Simulation summary

Task: estimate the DFT-r2SCAN result for K2CdGeS4 in C2.
Answer: formation energy from the elements -1.0 eV per atom

Q: What does HSE06+D3 give for Mg8In7SbSe16S4 in P3m1?
A: The formation energy from the elements is -1.0 eV per atom.

Task: estimate the DFT-r2SCAN result for Zr5CoSn3 in P6_3/mcm.
Answer: formation energy from the elements -0.6 eV per atom

Task: estimate the DFT-r2SCAN result for BaIn4F12 in Im-3m.
Answer: formation energy from the elements -2.8 eV per atom

Q: What does DFT-HSE06 give for BaNi3P2 in C2/m (remark: doubtful: it includes the strain energy of another functional's geometry)?
A: The formation energy from the elements is -0.7 eV per atom.

Q: What does RPA@r2SCAN give for Co3PdSe4S4 in C2/m?
A: The formation energy from the elements is -0.3 eV per atom.

Q: What does DFT-r2SCAN give for LaNi5Sn in P6_3/mmc?
A: The formation energy from the elements is -0.3 eV per atom.

Task: estimate the DFT-r2SCAN result for VMo2Ir3 in Pmmm.
Answer: formation energy from the elements -0.4 eV per atom